DFT results

* MgAl3GeN5 [P21], (10-2) surface: GGA-PBEsol E_surf 1.97 J/m²
* (100) tetragonal BaCaPt surface [No. 129], 11.8 Å film: BEEF-vdW (remark: doubtful: it includes the strain energy of another functional's geometry) E_surf 0.44 J/m²
* (10-11) rhombohedral Li2CuGe2 surface [No. 166]: r²SCAN (remark: perhaps lowered by a distortion) E_surf 0.26 J/m²
* KNi2TiO3(AsO4) [R-3], (0001) surface: r2SCAN+U+rVV10 E_surf 0.27 J/m²
* (10-11) trigonal Co2Ni7 surface [No. 162], top layer CoNi2, then 3 Ni: r²SCAN E_surf 2.62 J/m²
* (30-32) hexagonal CoNiP surface [No. 189], no spin: r²SCAN E_surf 2.11 J/m²
* Ba2CaWO6 [C2/m], (010) surface, 11.8 Å film: r²SCAN E_surf 1.08 J/m²
* (20-21) trigonal MgZn2P2 surface [No. 164]: r²SCAN E_surf 0.66 J/m²
* (010) monoclinic SrInClBr2 surface [No. 11], 9.4 Å film: GGA-PBEsol E_surf 0.20 J/m²
* Sc6Ta5Re3N16 [Amm2], (100) surface: GGA-PBEsol E_surf 2.53 J/m²
* (001) tetragonal ZrS surface [No. 129]: r²SCAN E_surf 0.35 J/m²
* (001) tetragonal NaS2 surface [No. 122], top layer Na, then 2 S and 2 S: r²SCAN E_surf 0.28 J/m²
* (011) monoclinic HgCN2 surface [No. 14], top layer Hg, then N, C and N: r2SCAN+rVV10 E_surf 0.51 J/m²
* (100) orthorhombic Sc5AsSe4 surface [No. 71], 5.7 Å film: r²SCAN E_surf 1.03 J/m²
* (0001) rhombohedral TlYSe2 surface [No. 166]: r2SCAN+rVV10 E_surf 0.33 J/m²
* (10-17) rhombohedral GdCu5In surface [No. 166]: r²SCAN E_surf 1.41 J/m²